Computed values

Formula  Symmetry  Theory  ΔEf [eV/atom]
Br10CoEr6  P-1, No. 2  r2SCAN+rVV10  -1.76
Ni3Sb4Sm3  I-43d, No. 220  r²SCAN  -0.89